Calculated properties

L12 TiPd3 in Pm-3m, (111) surface, ending in TiPd3 over TiPd3 by r2SCAN → surface energy 1.70 J/m2
Ba2SnGeSe5 in Cmc21, No. 36 by r2SCAN+rVV10 → resistivity times mean free path along worst axis 135 ×10⁻¹⁶ Ω m²
LaIrGa in Pnma, No. 62 by r2SCAN → plasma frequency 3.51 eV, rms Fermi velocity 3.92 ×10⁵ m/s, resistivity times mean free path 16.8 ×10⁻¹⁶ Ω m², lowest plasma frequency 2.31 eV, highest plasma frequency 4.30 eV, resistivity times mean free path along best axis 11.4 ×10⁻¹⁶ Ω m²
Ra2CuHgO4 in P4/mmm by r2SCAN → hole mass (in the ab plane) 0.34 m_e